According to r2SCAN, wurtz-stannite Cu2MgS4Si has a unit cell volume (Z = 2) of 297.6 Å³ and a volume per atom of 18.60 Å³.

At the r2SCAN+rVV10 level, trigonal PdSb3V3 (#151) shows a unit cell volume (Z = 6) of 812.3 Å³.

According to r2SCAN, Pd5Al3 (Cmmm) has a unit cell volume (Z = 2) of 229.4 Å³.

At the GFN1-xTB (tight binding) level, ZrTiS4 (P-1) shows a unit cell volume of 225.5 Å³ and a number of formula units Z of 2.

According to r2SCAN, monoclinic MgPbS4SnZn (#10) has a unit cell volume of 169.4 Å³ and a number of atoms in the cell of 8.

According to HSE06, monoclinic Ag4GeSiTe6 (#8) has a unit cell volume (24 atoms) of 745.5 Å³.

At the r2SCAN level, Na7CdBC57 (P1) shows a unit cell volume of 728.0 Å³ and a number of formula units Z of 1.

According to r2SCAN, tetragonal LiSi (lithium monosilicide) (#88) has a unit cell volume of 497.9 Å³ and a number of formula units Z of 16.

At the PBEsol level, TiRhCoTl (I-4m2) shows a unit cell volume of 119.4 Å³, a number of formula units Z of 2 and a volume per atom of 14.92 Å³.

At the PBEsol level, Zr3C2N (I4/mmm) shows a unit cell volume of 149.3 Å³, a number of atoms in the cell of 12 and a volume per atom of 12.44 Å³.

According to LDA, InAl2As2Sb (Cm) has a unit cell volume of 622.0 Å³, a number of atoms in the cell of 24 and a volume per atom of 25.92 Å³.

At the optB86b-vdW level, tetragonal CaIr2Zr (#123) shows a unit cell volume (Z = 1) of 74.83 Å³.

At the SevenNet-0 (machine-learned potential) level, tetragonal Fe4MgSn6 (#121) shows a unit cell volume (Z = 2) of 415.2 Å³.

According to SevenNet-0 (machine-learned potential), hcp Y (P63/mmc) has a unit cell volume (2 atoms) of 65.09 Å³.

According to r2SCAN+rVV10, orthorhombic Ge2OsRuSi (#60) has a unit cell volume (40 atoms) of 587.2 Å³.

At the PBEsol level, trigonal Cd2F6Mg (#162) shows a unit cell volume (9 atoms) of 118.2 Å³.

According to r2SCAN, Rb2Cu2TiS4 (P42/mcm) has a unit cell volume (18 atoms) of 415.6 Å³ and a volume per atom of 23.09 Å³.

According to r2SCAN+U, 2H-BaMnO3 (P63/mmc) has a unit cell volume (10 atoms) of 137.0 Å³.

According to r2SCAN, tetragonal BrCl5Cs2Pb (#107) has a unit cell volume of 605.4 Å³ and a number of formula units Z of 2.

At the HSE06+D3 level, monoclinic S6Sn5 (#12) shows a unit cell volume (Z = 2) of 514.1 Å³.

At the PBE level, orthorhombic AgH2NaS2 (#49) shows a unit cell volume of 247.3 Å³ and a number of atoms in the cell of 12.

At the PBEsol level, cubic Si3Sn5 (#215) shows a unit cell volume of 229.5 Å³ and a number of formula units Z of 1.

At the PBE level, tetragonal LaO8TaTi2 (#119) shows a unit cell volume (24 atoms) of 321.6 Å³.

At the PBE+D3 level, Mg2Cd3HgTe6 (C2) shows a unit cell volume of 816.1 Å³, a number of atoms in the cell of 24 and a volume per atom of 34.00 Å³.